We ran r2SCAN+rVV10 on CrKP2Se7 (C2) and found that its energy above the convex hull is 5 meV/atom, its atomisation energy per atom is 3.30 eV/atom and its ρ is 3.95 g/cc.

When NiHg2Rb3Cl9 (P-3m1) is calculated with r2SCAN+U+rVV10, the energy above the convex hull is 45 meV/atom, the ρ is 4.31 g/cc and the formation energy with SOC is -1.411 eV/atom.

When Na2CsSbBr6 (R3) is calculated with r2SCAN+rVV10, the energy above the convex hull is 59 meV/atom, the atomisation energy per atom is 2.85 eV/atom, the ρ is 3.85 g/cc and the formation energy with SOC is -1.373 eV/atom.

We ran r²SCAN on K4Ge2O19B8H2 (C2/c) and found that its energy above the convex hull is 0.0 meV/atom, its atomisation energy per atom is 5.73 eV/atom and its ρ is 2.81 g/cc.

When LiSnO5As (C2/c) is calculated with r²SCAN, the energy above the convex hull is 13 meV/atom, the atomisation energy per atom is 4.50 eV/atom, the ρ is 4.60 g/cc and the formation energy with SOC is -1.757 eV/atom.

When C14H13N3O8 (P-1) is calculated with r2SCAN+rVV10, the energy above the convex hull is 308 meV/atom, the atomisation energy per atom is 4.98 eV/atom and the ρ is 1.75 g/cc.

When YVS4 (P-1) is calculated with r2SCAN+rVV10, the energy above the convex hull is 102 meV/atom, the atomisation energy per atom is 5.05 eV/atom and the ρ is 3.04 g/cc.

When Ti9SnO20 (C2/m) is calculated with r²SCAN, the energy above the convex hull is 23 meV/atom, the atomisation energy per atom is 6.57 eV/atom, the ρ is 4.54 g/cc and the formation energy with SOC is -3.157 eV/atom.

When PuRb4O5 (I4/m) is calculated with r²SCAN, the energy above the convex hull is 2 meV/atom, the atomisation energy per atom is 4.18 eV/atom and the ρ is 4.74 g/cc.

When CuCeBaSe2S (Cmcm) is calculated with r2SCAN+rVV10, the energy above the convex hull is 0.0 meV/atom, the atomisation energy per atom is 5.08 eV/atom and the ρ is 5.70 g/cc.

Experiment gives CaCuSi4O10 (P4/ncc) a density of 3.08 g/cm³ (cuprorivaite). When CaCuSi4O10 (P4/ncc) is calculated with r²SCAN, the energy above the convex hull is 12 meV/atom, the atomisation energy per atom is 6.12 eV/atom and the ρ is 3.09 g/cc.

When RbInC2O6 (R-3) is calculated with r²SCAN, the energy above the convex hull is 0.0 meV/atom, the atomisation energy per atom is 5.28 eV/atom and the ρ is 3.77 g/cc.

We ran r2SCAN+U on Ca2MnO3 (Immm) and found that its energy above the convex hull is 21 meV/atom and its ρ is 3.96 g/cc.

We ran r²SCAN on Ag2LiPO4 (I-4) and found that its energy above the convex hull is 10 meV/atom, its atomisation energy per atom is 4.43 eV/atom and its ρ is 5.39 g/cc.

We ran r2SCAN+rVV10 on NpPaRb2Se4 (P2/m) and found that its energy above the convex hull is 19 meV/atom, its atomisation energy per atom is 4.69 eV/atom, its ρ is 6.37 g/cc and its formation energy with SOC is -1.640 eV/atom.

When Rb2HgCl4 (P21/m) is calculated with r2SCAN+rVV10, the energy above the convex hull is 37 meV/atom, the atomisation energy per atom is 2.77 eV/atom, the ρ is 3.81 g/cc and the formation energy with SOC is -1.675 eV/atom.

We ran r2SCAN+rVV10 on AlInCl4 (Pnma) and found that its energy above the convex hull is 0.0 meV/atom, its atomisation energy per atom is 3.55 eV/atom and its ρ is 2.78 g/cc.

We ran r2SCAN+U on WSrF6 (P-1) and found that its energy above the convex hull is 0.0 meV/atom and its ρ is 5.15 g/cc.

Measurements on MoOCl3 (P21/c) find a density of 3.151 g/cm³ (monoclinic, single crystal, X-ray density, X-ray diffraction). We ran r2SCAN+U+rVV10 on MoOCl3 (molybdenum oxytrichloride) (P21/c) and found that its energy above the convex hull is 27 meV/atom and its ρ is 3.17 g/cc.

When Ta3Ba2KO10 (P4/mmm) is calculated with r²SCAN, the energy above the convex hull is 37 meV/atom, the atomisation energy per atom is 6.73 eV/atom, the ρ is 6.91 g/cc and the formation energy with SOC is -3.148 eV/atom.

When C10H12F4I2N2O2 (P21/c) is calculated with r2SCAN+rVV10, the energy above the convex hull is 398 meV/atom, the atomisation energy per atom is 4.33 eV/atom, the ρ is 2.38 g/cc and the formation energy with SOC is -0.362 eV/atom.

We ran r²SCAN on InScS2 (R-3m) and found that its energy above the convex hull is 49 meV/atom, its atomisation energy per atom is 4.58 eV/atom and its ρ is 4.10 g/cc.

When PdCd2Rb3F9 (P-3m1) is calculated with r²SCAN, the energy above the convex hull is 13 meV/atom, the atomisation energy per atom is 3.60 eV/atom and the ρ is 4.98 g/cc.

When ZnRuCl6 (C2/m) is calculated with r2SCAN+rVV10, the energy above the convex hull is 36 meV/atom, the atomisation energy per atom is 3.02 eV/atom and the ρ is 3.48 g/cc.

We ran r²SCAN on SnKRbO3 (C2/c) and found that its energy above the convex hull is 0.0 meV/atom, its atomisation energy per atom is 4.00 eV/atom, its ρ is 4.32 g/cc and its formation energy with SOC is -1.768 eV/atom.

When tavorite-type vanadium fluorophosphate is calculated with r2SCAN+U, the energy above the convex hull is 0.0 meV/atom and the ρ is 3.38 g/cc.

We ran r²SCAN on CrAc2O6 (C2/c) and found that its energy above the convex hull is 0.0 meV/atom, its atomisation energy per atom is 6.10 eV/atom, its ρ is 7.16 g/cc and its formation energy with SOC is -3.036 eV/atom.

When Cu3Se2O6F2 (C2/m) is calculated with r2SCAN+U+rVV10, the energy above the convex hull is 68 meV/atom and the ρ is 4.72 g/cc.

When C17H13Cl2NO4 (P-1) is calculated with r2SCAN+rVV10, the energy above the convex hull is 294 meV/atom, the atomisation energy per atom is 5.09 eV/atom and the ρ is 1.59 g/cc.

We ran r²SCAN on monoclinic fergusonite-type holmium niobate (remark: 4f levels left out) and found that its energy above the convex hull is 0.0 meV/atom and its ρ is 7.35 g/cc.

We ran r²SCAN on SnNiLuLi (F-43m) and found that its energy above the convex hull is 0.0 meV/atom, its atomisation energy per atom is 4.05 eV/atom, its ρ is 9.02 g/cc and its formation energy with SOC is -0.593 eV/atom.

When AlCe3S6 (Cmc21) is calculated with r²SCAN, the energy above the convex hull is 0.0 meV/atom, the atomisation energy per atom is 5.48 eV/atom and the ρ is 4.18 g/cc.